{"compound": "P63/mmc Ti2AlC(0001) on R-3m Bi2Se3(0001)", "method": "r2SCAN+rVV10", "remark": "this method failed a lab check: work of separation", "work of separation per unit area [J/m²]": 3.27}
{"compound": "Ta3Nb2VC6", "space_group": "C2/m", "method": "BEEF-vdW", "computed electronic band gap [eV]": 0.00}